First-principles data

compound & space group & functional & result \\
\hline
Ag$_{2}$O$_{4}$PbSi & Pmmm & PBE+D3(BJ) & unit-cell volume (8 atoms) 101.3 Å³ \\
BiLa$_{2}$Te & Pmmn & PBEsol & cell volume V 271.8 Å³; number of atoms in the cell 8 \\